compound; method; lowest optical phonon frequency at Γ (imaginary shown as negative) [cm^-1]
kesterite CZGS; PET-OMAD-S+D3(BJ) (machine-learned potential); 72.85